Calculated properties

Ca2InSn in P4/mmm, #123 was studied in DFT-r2SCAN, where its ΔHf equals -0.64 eV atom⁻¹.

tetradymite-type Bi2Te2Se (-1.5% uniaxial strain along [1-100]) was studied in DFT (LDA), where its softest optical mode frequency at q = 0 (negative if unstable) equals 42.36 1/cm.

AlGeP in P3m1 (at 600 K) was studied in DFT-r2SCAN, where its lattice thermal conductivity κL in the a direction equals 24 W m⁻¹ K⁻¹, its lattice thermal conductivity along the b axis equals 24 W m⁻¹ K⁻¹ and its κph ∥ c equals 14 W m⁻¹ K⁻¹.

YHfGe4 in Amm2, #38 was studied in DFT-r2SCAN, where its bulk modulus B equals 97 GPa.

Within r²SCAN+rVV10, a statistically disordered mixed crystal of AlSbAs (As fraction 0.109) in F-43m, #216 is found to have an average Al–Sb bond length of 2.66 angstrom and an average Al–As bond length of 2.50 angstrom.

Al2Ge3O9 in C2/c, #15 was studied in DFT-HSE06, where its calculated minimum vertical gap between the valence and conduction bands equals 4.45 eV, its calculated energy gap including spin-orbit interaction equals 4.40 eV, its mass density equals 5.50 g cm⁻³ and its energy above the lowest-energy combination of other phases equals 55 meV atom⁻¹.

Electrons in cubic NiP2 in Pa-3 was studied in r²SCAN + SOC (remark: The undoped crystal's own electrons and holes change the coefficient by 10 μV/K or more up to 10²⁰ per cm³ at 300 K, up to 10²¹ at 600 K and up to 10²¹ at 900 K, and the second set's often at heavier doping and lower temperature too. Those values, of which some even have their sign reversed, hang on the overlap, and on giving electrons and holes the same relaxation time. r2SCAN can close a real gap. HSE06 gives these bands no gap), where its S at carrier concentration 1e+18 cm⁻³ and T = 600 K equals 100 uV/K, its S at carrier concentration 1e+19 cm⁻³ and T = 600 K equals 98 uV/K, its S at carrier concentration 1e+20 cm⁻³ and T = 600 K equals 72 uV/K and its S at carrier concentration 1e+21 cm⁻³ and T = 600 K equals -91 uV/K.

Within DFT-r2SCAN, Ni3RhIr2 in Fddd, #70 is found to have a Ni 3d partial density of states at the Fermi level per eV per Ni atom of 1.10, a Rh 4d partial density of states at the Fermi level per eV per Rh atom of 1.18 and an Ir 5d partial density of states at the Fermi level per eV per Ir atom of 1.01.

Within DFT-r2SCAN, SrCa2Ga6 in P6/mmm, #191 is found to have a 4s-projected electron count per Ga site in the occupied bands of 1.1, a Ga 4s-band center vs. EF (occupied states) of -6.61 eV, a 4p-projected electron count per Ga site in the occupied bands of 2.6 and a Ga 4p-band center vs. EF (occupied states) of -2.28 eV.

amorphous In95Si5 oxide was studied in r²SCAN+rVV10 (remark: a learned potential made the glass; this method failed its lab check; its conductivities tend to be low), where its κAF(300 K) equals 0.755 W m⁻¹ K⁻¹ and its thermal diffusivity D at T = 300 K equals 0.309 mm²/s.

Within r²SCAN+rVV10, AgZn2AlTe4 in I-42m, #121 is found to have an EFG tensor eigenvalue Vzz for Ag of 1.30 ×10²¹ V/m², an Ag quadrupolar asymmetry parameter ηQ of 0.00, an EFG tensor eigenvalue Vzz for Zn of 0.66 ×10²¹ V/m², a Zn quadrupolar asymmetry parameter ηQ of 0.00, a magnitude of the Zn quadrupole coupling constant of 1.94 MHz and a highest NQR transition frequency for Zn of 0.583 MHz.

Within DFT-PBEsol, ScCo3B in Pm-3m, #221 is found to have a C44 of 82.00 GPa, a maximum local spin moment of 0.418 μB, a ν (Hill average) of 0.270, a longitudinal sound velocity vl (polycrystalline) of 7.095 km/s, a vt (polycrystal) of 3.983 km/s and an elastic-constant Debye temperature TD of 592.4 K.

Within DFT-r2SCAN, CdThMo3O12 in P63/m, #176 is found to have a bulk modulus B of 37 GPa.

P-type conduction in KMgH3 in Pm-3m, #221 was studied in r²SCAN + SOC, where its S at carrier concentration 1e+18 cm⁻³ and T = 600 K equals 662 uV/K, its S at carrier concentration 1e+19 cm⁻³ and T = 600 K equals 464 uV/K, its S at carrier concentration 1e+20 cm⁻³ and T = 600 K equals 270 uV/K and its S at carrier concentration 1e+21 cm⁻³ and T = 600 K equals 108 uV/K.

Within DFT-HSE06, Na3ErBr6 in C2 (remark: 4f levels left out) is found to have a calculated minimum vertical gap between the valence and conduction bands of 5.81 eV.

Within DFT-r2SCAN, ordered Al0.5In0.5VO4 in C2/m, #12 is found to have a Hill-averaged shear modulus GH of 58.70 GPa, a Young's modulus (Voigt–Reuss–Hill average) of 148.4 GPa, an energy of mixing ΔE_mix (reference states: InVO4 and AlVO4, both in space group Cmcm) of -4.434 meV atom⁻¹, a ν (Hill average) of 0.264, a longitudinal sound velocity vl (polycrystalline) of 6.569 km/s and a vt (polycrystal) of 3.720 km/s.

CdZrZn2 in P4/mmm, #123 was studied in DFT-PBEsol, where its elastic-constant Debye temperature TD equals 287.3 K.

Pt6AlGe in P4/mmm, #123 was studied in DFT-r2SCAN, where its bare intraband plasma frequency ħω_p equals 3.05 eV, its smallest eigenvalue of the unscreened plasma frequency tensor equals 2.99 eV, its lowest plasmon frequency equals 21.44 eV, its solar energy absorption of an opaque layer equals 42 %, its T_vis of a 10 nm film equals 11 % and its hyperbolic window width equals 0.00 eV.

La2Pd6P3 in P-62m, #189 was studied in DFT-r2SCAN, where its 3p-projected electron count per P site in the occupied bands equals 3.6 and its P 3p-band center vs. EF (occupied states) equals -4.30 eV.

Within DFT-r2SCAN, CeAgAsO in P4/nmm, #129 is found to have a plasma energy of 0.61 eV, a root-mean-square Fermi velocity of 1.33 ×10⁵ m/s, a ρλ of 265 ×10⁻¹⁶ Ω m², an ωp,min of 0.47 eV, a maximum Drude plasma frequency of 0.67 eV and a ρλ product along the best axis of 236 ×10⁻¹⁶ Ω m².

CaIn4Sn in Cmcm, #63 was studied in DFT-r2SCAN, where its ρλ along the worst axis equals 15.4 ×10⁻¹⁶ Ω m².

Y(CN2)F in P21/m was studied in DFT-HSE06, where its high-frequency dielectric constant equals 3.67, its index of refraction equals 1.92, its Δn equals 0.527, its optical reflectivity at photon energies below Eg equals 0.099 and its electronic polarizability equals 6.83 Å³ per formula unit.

AgTe2Se4 in P-1, #2 was studied in r²SCAN+rVV10, where its small-sphere absorption in water over the 400–700 nm range equals 10 μm²/μm³ and its small-sphere absorption in water over the 700–1350 nm range equals 3.7 μm²/μm³.

Within r²SCAN+rVV10, ZrNi2Be3 in P6/mmm, #191 is found to have a lowest plasma frequency ωp along any direction of 3.71 eV, a maximum plasma frequency over all directions of 6.47 eV, a plasma frequency along the a axis of 3.71 eV, a b-axis plasma frequency of 3.71 eV, a ħω_p,c of 6.47 eV and a vF (rms) of 4.31 10⁵ m/s.

Within r²SCAN+rVV10 with HSE06 band edges, Fd-3m ZnCr2O4(111) on P63/m Ba4Ta2O9(0001) is found to have a hole barrier from ZnCr2O4 into Ba4Ta2O9 of 0.336 eV and an electron barrier from Ba4Ta2O9 into ZnCr2O4 of -1.01 eV.

LiSn2I5 in C2, #5 was studied in DFT-r2SCAN, where its softest optical mode frequency at q = 0 (negative if unstable) equals 29.55 1/cm.

Within r²SCAN+U, Eu2FeH6 in Fm-3m is found to have an A_exch of 1.0 pJ/m.

mascagnite ((NH4)2SO4) was studied in r²SCAN + SOC, where its energy separation of the spin-split valence bands equals 0.00 meV, its valence-band spin-splitting coefficient α equals 0.00 eV Å, its conduction band spin-splitting energy equals 0.00 meV and its spin-splitting coefficient αCB equals 0.00 eV Å.

Within r²SCAN+rVV10 with HSE06 band edges, a Ni atom occupying a Ga lattice site (Ni_Ga) in InGaAlSb3 in Imm2, #44 is found to have a no. of unpaired electrons for defect charge -1 of 2 and a no. of unpaired electrons for defect charge -2 of 1.

Within DFT-PBEsol, AgYScAl in F-43m, #216 is found to have a softest optical mode frequency at q = 0 (negative if unstable) of 80.61 1/cm.

Ce3Sn in Pm-3m, #221 was studied in DFT-r2SCAN, where its small-sphere absorption in water over the 400–700 nm range equals 16 μm²/μm³ and its small-sphere absorption in water over the 700–1350 nm range equals 4.6 μm²/μm³.

AsSeI in P21/c, #14 was studied in r²SCAN + SOC, where its S (undoped, highest-σ direction, 900 K) equals -525 uV/K and its Seebeck coefficient α without doping (third most conductive axis, T = 900 K) equals -322 uV/K.